Calculated properties

Calculations on the H interstitial in Hf7Ca2O16 in R-3 (in the growth regime where the defect forms most readily) with r²SCAN with HSE06 band edges (remark: further charges may be stable) yield a defect formation energy with EF halfway between the VBM and CBM of 1.23 eV. Calculations on a Mn dopant on a Li site in Ta3LiO8 in C2/c (in the growth regime where the defect forms most readily) with r²SCAN with HSE06 band edges (remark: further charges may be stable) yield a defect formation energy with EF halfway between the VBM and CBM of -1.92 eV. Calculations on a Mo self-interstitial in molybdenum trioxide in Pna21 (in the growth regime where the defect forms most readily) with r²SCAN with HSE06 band edges (remark: further charges may be stable) yield a defect formation energy with EF halfway between the VBM and CBM of -2.75 eV. Calculations on a Si dopant on an Al site in AlInCu2Te4 in I-4 (in the growth regime where the defect forms most readily) with r²SCAN+rVV10 with HSE06 band edges yield a defect formation energy with EF halfway between the VBM and CBM of 0.85 eV. With r²SCAN with HSE06 band edges, we obtain for the H interstitial in Nb2Mg3O8 in Cmce (in the growth regime where the defect forms most readily) a defect formation energy with EF halfway between the VBM and CBM of 0.07 eV. With r²SCAN with HSE06 band edges, we obtain for a F dopant on a S site in Cu2BiLaO2S2 in P4mm (1b site (0.5, 0.5, 0.83), under growth conditions most favorable to the defect) a defect formation energy with EF halfway between the VBM and CBM of 1.30 eV. With r²SCAN with HSE06 band edges, we obtain for a N-site vacancy in BaSiN2 in Cmce (8f position, fractional coordinates 0, 0.1, 0.42, synthesis conditions most favouring the defect) a defect formation energy with EF halfway between the VBM and CBM of 1.44 eV. With r²SCAN with HSE06 band edges, we obtain for the H interstitial in orthorhombic strontium zirconate in Pnma (in the growth regime where the defect forms most readily) a defect formation energy with EF halfway between the VBM and CBM of 0.81 eV. With r²SCAN with HSE06 band edges, we obtain for a Pr dopant on a Sr site in TiSr2O3F2 in P4/nmm (growth environment most conducive to this defect, lattice site 2c (0.25, 0.25, 0.4)) (remark: further charges may be stable) a defect formation energy with EF halfway between the VBM and CBM of -0.97 eV. Calculations on interstitial H in Te2O3F2 in P-1 (in the growth that favours it most) with r²SCAN+rVV10 with HSE06 band edges yield a defect formation energy with EF halfway between the VBM and CBM of 0.26 eV. Calculations on a Ru-site vacancy in Ga3Ru in P42/mnm (in the growth regime where the defect forms most readily) with r²SCAN with HSE06 band edges (remark: further charges may be stable) yield a defect formation energy with EF halfway between the VBM and CBM of 1.88 eV. Calculations on Be vacancy in Cu2BeSnS4 in I-42m (in the growth that favours it most) with r²SCAN with HSE06 band edges (remark: further charges may be stable) yield a defect formation energy with EF halfway between the VBM and CBM of 0.86 eV. With r²SCAN+rVV10 with HSE06 band edges, we obtain for interstitial Mg in Ca5MgTe6 in C2/m (in the growth that favours it most) (remark: further charges may be stable) a defect formation energy with EF halfway between the VBM and CBM of 1.23 eV. Calculations on a Zr dopant on a La site in potassium lanthanum sulfide in R-3m (in the growth regime where the defect forms most readily) with r²SCAN+rVV10 with HSE06 band edges (remark: further charges may be stable) yield a defect formation energy with EF halfway between the VBM and CBM of -0.46 eV. With r²SCAN with HSE06 band edges, we obtain for a Zn-site vacancy in ordered Cd0.75Zn0.25O in Pmn21 (in the growth regime where the defect forms most readily) (remark: further charges may be stable) a defect formation energy with EF halfway between the VBM and CBM of 4.58 eV. With r²SCAN with HSE06 band edges, we obtain for Zr on Sc's site in spinel MgSc2Se4 in Fd-3m (in the growth that favours it most) a defect formation energy with EF halfway between the VBM and CBM of -0.29 eV. With r²SCAN with HSE06 band edges, we obtain for a Mg dopant on an Al site in AlZn2CuS4 in I-42m (in the growth regime where the defect forms most readily) (remark: further charges may be stable) a defect formation energy with EF halfway between the VBM and CBM of 0.03 eV. Calculations on a Fe dopant on a Sr site in BiSr4I5 in C2/m (4i site at (0.5, 0, 0.76), under the growth conditions most favorable for the defect) with r²SCAN+rVV10 with HSE06 band edges yield a defect formation energy with EF halfway between the VBM and CBM of 2.30 eV. Calculations on an O-site vacancy in strontium tellurate in Pbcn (defect on 8d at 0.21, 0.33, 0.13, under the growth conditions where it forms most easily) with r²SCAN with HSE06 band edges (remark: further charges may be stable) yield a defect formation energy with EF halfway between the VBM and CBM of 0.98 eV. Calculations on a Ca self-interstitial in Ca4CN4 in Pnma (in the growth regime where the defect forms most readily) with r²SCAN with HSE06 band edges (remark: further charges may be stable) yield a defect formation energy with EF halfway between the VBM and CBM of 3.03 eV. Calculations on a Se self-interstitial in BeCd3Se4 in P-43m (in the growth regime where the defect forms most readily) with r²SCAN+rVV10 with HSE06 band edges yield a defect formation energy with EF halfway between the VBM and CBM of 1.42 eV. With r²SCAN with HSE06 band edges, we obtain for Li on Zn's site in Mg2ZnP2 in P3m1 (in the growth that favours it most) a defect formation energy with EF halfway between the VBM and CBM of 0.26 eV. Calculations on a Ni dopant on a Bi site in Bi2Se2S in Pnma (growth environment most conducive to this defect, lattice site 4c (0.01, 0.25, 0.17)) with r²SCAN+rVV10 with HSE06 band edges (remark: further charges may be stable) yield a defect formation energy with EF halfway between the VBM and CBM of 1.26 eV. Calculations on a Eu dopant on an In site in ordered In0.75Ga0.25P in P-43m (in the growth regime where the defect forms most readily) with r²SCAN with HSE06 band edges yield a defect formation energy with EF halfway between the VBM and CBM of 2.08 eV. Calculations on an O-site vacancy in indium antimonate in P21/c (Wyckoff position 4e (0.17, 0.17, 0.37), at the chemical potential limit most favorable to the defect) with r²SCAN with HSE06 band edges (remark: further charges may be stable) yield a defect formation energy with EF halfway between the VBM and CBM of 0.03 eV. Calculations on a N self-interstitial in ZrBaN2 in P4/nmm (in the growth regime where the defect forms most readily) with r²SCAN with HSE06 band edges (remark: further charges may be stable) yield a defect formation energy with EF halfway between the VBM and CBM of 2.45 eV. Calculations on Ca on the Ba site in Ca5BaTe6 in C2/m (in the growth regime where the defect forms most readily) with r²SCAN+rVV10 with HSE06 band edges (remark: Its formation energy is below zero at every Fermi level, so either the crystal takes up this defect in bulk, or a competing phase that would limit it isn't listed) yield a defect formation energy with EF halfway between the VBM and CBM of -0.34 eV. With r²SCAN+rVV10 with HSE06 band edges, we obtain for a La dopant on a Ba site in SnBa5Te6 in C2/m (lattice site 2a (0 0 0), growth environment most favourable for its incorporation) a defect formation energy with EF halfway between the VBM and CBM of -0.19 eV. Calculations on a K dopant on a Ba site in perovskite barium zirconium sulfide in Pnma (in the growth regime where the defect forms most readily) with r²SCAN+rVV10 with HSE06 band edges (remark: further charges may be stable) yield a defect formation energy with EF halfway between the VBM and CBM of 0.58 eV. With r²SCAN with HSE06 band edges, we obtain for Zr on Lu's site in zircon-type LuVO4 in I41/amd (in the growth that favours it most) (remark: further charges may be stable) a defect formation energy with EF halfway between the VBM and CBM of -0.98 eV. With r²SCAN with HSE06 band edges, we obtain for an O self-interstitial in magnesium sulfate in Cmcm (in the growth regime where the defect forms most readily) a defect formation energy with EF halfway between the VBM and CBM of 3.75 eV. With r²SCAN+rVV10 with HSE06 band edges, we obtain for a Zn-site vacancy in Sn2ZnMgAs4 in I-4 (in the growth regime where the defect forms most readily) (remark: further charges may be stable) a defect formation energy with EF halfway between the VBM and CBM of 1.62 eV.